Computed values

Li2Nb3Cl9 (C2/m) by r²SCAN -> average volume per atom 26 A^3/atom
P3121 GaPO4(10-10) on Pca21 HfO2(210) by r2SCAN+rVV10 -> ideal work of separation (W_sep) 1.33 J/m2, minimum atom–atom distance between film and substrate 1.77 Å, interfacial dipole 0.842 eV
CsAgPuCl5 (C2/c) by r2SCAN+rVV10 -> on-site magnetic moment m_Pu 4.70 Bohr magnetons
(11-20)-oriented Ta2Fe3Ge surface (R-3m) by r²SCAN -> surface formation energy 2.6 J/m2
ScRh2Cu (P4/mmm) by r²SCAN -> Fermi-level DOS projected onto Sc 3d orbitals (per eV per Sc atom) 0.37, Fermi-level DOS projected onto Rh 4d orbitals (per eV per Rh atom) 1.29, Fermi-level DOS projected onto Cu 3d orbitals (per eV per Cu atom) 0.43
(110)-oriented ZrMnRh2 surface (Fm-3m), t_film = 6.6 Å by PBEsol -> surface formation energy 2.0 J/m2
ZnBeGe2N4 (I-4), point defect V(Ge), Wyckoff position 2d (0, 0.5, 0.75), chemical potentials set by the host's decomposition products by r2SCAN with HSE06 band edges (remark: further charges may be stable) -> formation energy with the Fermi level at midgap 7.17 eV
ZnInON (Pca21), at 600 K by r²SCAN -> third-order force as a percentage of the second-order force for classical thermal displacements 28, percent of heat-carrying phonon scattering due to four-phonon processes 16, coherences' conductivity κC as a percentage of total lattice thermal conductivity 3
NaPbB5O9 (P2_1/c), point defect Be(B), at (0.33, 0.11, 0.73), Wyckoff 4e, for the growth condition that minimizes the defect's E_f by r2SCAN with HSE06 band edges -> defect formation energy at the valence band maximum (q = +1) 1.36 eV, defect formation energy at the valence band maximum (q = 0) 1.98 eV, defect formation energy at the valence band maximum (q = -1) 3.08 eV
Ba2NiTeO6 (R-3m) by r2SCAN+U -> convex hull distance ΔE_hull 0.0 meV atom⁻¹, density 6.61 g/cm³, formation energy per atom including spin-orbit coupling -2.196 eV per atom
Fe2Ge3 (P-4c2) by optB86b-vdW -> net magnetic moment μ 0.0 μB per atom
Y2IrZnC (P4/mmm) by r²SCAN -> R(450 nm) 47 %, R(550 nm) 47 %, R(633 nm) 51 %, R(650 nm) 51 %